Simulation summary

HSE06 hybrid DFT run on NpRhRbSe3 [P21/m] finished: calculated band gap Eg = 0.00 eV
vdW-DF3-opt1 run on ZnPt2Au [I-4m2], -3% isotropic strain within the (001) plane finished: calculated band gap Eg = 0.00 eV
r2SCAN meta-GGA run on MnVSrP2 [I-4m2] finished: calculated band gap Eg = 0.00 eV
GW (G0W0 from r2SCAN) run on ZrFeF6 [P-1] finished: calculated band gap Eg = 5.31 eV
HSE06 hybrid DFT run on ordered Si0.4375Ge0.5625 [P3m1], under uniaxial strain of +2.4% in the [0001] direction finished: calculated band gap Eg = 0.64 eV
r2SCAN meta-GGA run on Rh3Ni3YAs4 [P-6m2] finished: calculated band gap Eg = 0.00 eV
PBEsol+SOC run on CrMo2VO6 [R3] finished: calculated band gap Eg = 0.00 eV
HSEsol run on thoreaulite (Ta2SnO6) finished: calculated band gap Eg = 2.95 eV
HSE06 hybrid DFT run on LaP5 [P21/m] finished: calculated band gap Eg = 0.60 eV
evGW0@PBEsol run on HfAg2Rb2S4 [C222] finished: calculated band gap Eg = 3.13 eV
HSE06 hybrid DFT run on AgCaTeBr [R-3m] finished: calculated band gap Eg = 2.59 eV
r2SCAN+rVV10 run on C10H10BCl2F4Mo [Pmmn] finished: calculated band gap Eg = 1.61 eV